crystal	space group	functional	result
monoclinic PdNi5B6	Cm	DFT (r2SCAN)	softest optical mode frequency at q = 0 (negative if unstable) 145.8 cm-1
tetragonal BiAu4Mg5	P4/mmm	DFT (r2SCAN)	lightness (L*) 94; redness (a*) -1; CIELAB b* 3; C*_ab 3